Calculated properties

At the r²SCAN level, barium chloroplatinate in R3̄, rhombohedral shows a unit cell volume (hexagonal axes) of 607.7 Å³ and a number of atoms in the cell of 24.
According to LDA, the titanium platinum indium antimonide Ti₂Pt₂InSb in I4̄2d, tetragonal has a cell volume (24 atoms) of 460.4 Å³.
According to r²SCAN, LiAl₇O₂N₆ in P2/m, monoclinic has a volume of the unit cell (32 atoms) of 334.7 Å³.
At the GGA-PBEsol level, cesium hexabromotantalate(V) in R3̄, rhombohedral shows a unit cell volume (hexagonal axes, 24 atoms) of 891.6 Å³ and a volume per atom of 37.15 Å³.
At the r2SCAN+rVV10 level, the ytterbium silver antimonide YbAgSb₂ in P4/nmm, tetragonal shows a volume of the conventional unit cell (Z = 2) of 191.1 Å³.
At the GGA-PBEsol level, the scandium indium nitride ScIn₃N₄ in Pm3̄m, cubic shows a unit cell volume of 97.69 Å³ and a number of atoms in the cell of 8.
According to TPSS, HfZrB2 in P4/mmm has a cell volume V of 57.27 Å³, a number of atoms in the cell of 4 and a volume per atom of 14.32 Å³.
At the r²SCAN level, Ag₈Se₂S in Cm, monoclinic shows a cell volume V (Z = 2) of 431.0 Å³.
At the PET-OMAD-S+D3(BJ) (machine-learned potential) level, ilmenite-type MgSnO3 in R-3 shows a unit cell volume (hexagonal axes) of 333.6 Å³ and a number of formula units Z of 6.
According to r²SCAN, the strontium bismuth rhodium oxide Sr₂BiRhO₆ in C2/m, monoclinic has a cell volume V of 270.2 Å³ and a number of formula units Z of 2.
At the GGA-PBEsol level, In3As2Sb in I-4m2 shows a cell volume (12 atoms) of 364.0 Å³ and a volume per atom of 30.33 Å³.
At the r2SCAN+SOC level, HfRhSi in Pnma shows a cell volume V of 187.2 Å³ and a number of atoms in the cell of 12.
According to PET-OMat-S (machine-learned potential), intermetallic ZrTi₄Mn in P1̄, triclinic has a unit-cell volume (Z = 1) of 101.3 Å³.
According to EAM (force field), intermetallic W₅Fe in P4/mmm, tetragonal has a volume of the unit cell (Z = 1) of 91.15 Å³.
At the r²SCAN level, the lutetium scandium telluride LuScTe in P4/nmm, tetragonal shows a cell volume (6 atoms) of 143.2 Å³.
According to LDA, CsRbSnI₂Br₄ in I4̄m2, tetragonal has a unit cell volume of 626.5 Å³ and a number of formula units Z of 2.
At the r2SCAN+D3(BJ) level, the palladium silver bromide PdAgBr₆ in C2/m, monoclinic shows a cell volume (Z = 2) of 456.0 Å³.
At the MACE-MPA-0 (machine-learned potential) level, the scandium yttrium aluminum oxide Sc₂YAlO₆ in Cm, monoclinic shows a volume of the unit cell (Z = 2) of 260.0 Å³.
At the HSE06 level, silver tetrathiophosphate in Pmn2₁, orthorhombic shows a unit-cell volume of 351.8 Å³, a number of formula units Z of 2 and a volume per atom of 21.99 Å³.
According to PBE+SOC, cubic rubidium tin triiodide has a cell volume V of 248.3 Å³ and a number of formula units Z of 1.
According to r²SCAN, the silver sulfide AgS in P6̄m2, hexagonal has a unit cell volume of 133.0 Å³ and a number of atoms in the cell of 6.
According to r²SCAN, intermetallic NiRhBe₂ in Fm3̄m, cubic has a cell volume (16 atoms) of 153.9 Å³.
According to GGA-PBE, RbSc(SeO₃)₂ in P6₃mc, hexagonal has a conventional cell volume of 357.0 Å³, a number of formula units Z of 2 and a volume per atom of 17.85 Å³.
According to GGA-PBEsol, the strontium rhodium tantalum oxide Sr₄RhTaO₈ in C2/m, monoclinic has a unit cell volume of 390.3 Å³ and a number of formula units Z of 2.
At the GGA-PBE level, anatase hafnium dioxide in I4₁/amd, tetragonal (remark: doubtful) shows a unit cell volume (Z = 4) of 169.7 Å³.
According to r2SCAN+rVV10, LaScPtNiZn₄ in Amm2, orthorhombic has a volume of the conventional unit cell (Z = 2) of 281.5 Å³.
At the PBE+U level, the europium niobium fluoride EuNbF₇ in P2₁/m, monoclinic shows a cell volume V (Z = 2) of 250.9 Å³.
At the AM05 level, AlBP₂ in P4̄m2, tetragonal shows a cell volume V (4 atoms) of 63.05 Å³.
According to r²SCAN, intermetallic Sc₂Cu₄Zn₃ in C2/m, monoclinic has a volume of the unit cell (Z = 2) of 260.6 Å³ and a volume per atom of 14.48 Å³.
According to r²SCAN, the lanthanum tantalum oxide La₃TaO₇ in P1̄, triclinic has a volume of the unit cell of 335.9 Å³ and a number of atoms in the cell of 22.
At the MACE-MPA-0 (machine-learned potential) level, the scandium indium aluminum oxide ScIn₂AlO₆ in C2/m, monoclinic shows a unit cell volume (20 atoms) of 228.7 Å³ and a volume per atom of 11.44 Å³.
At the r2SCAN+SOC level, the lanthanum platinum aluminum silicide LaPtAlSi₂ in I4mm, tetragonal shows a cell volume V (10 atoms) of 190.3 Å³.